When Sr₃Ca₄Zn₈OsC₁₆O₄₈ in R3̄, #148 is calculated with r²SCAN, the unit cell volume (hexagonal axes) is 2602 Å³, the number of atoms in the cell is 240 and the volume per atom is 10.84 Å³. We ran TPSS on TlSb₂ in P6/mmm, #191 and found that its unit cell volume (Z = 1) is 85.97 Å³.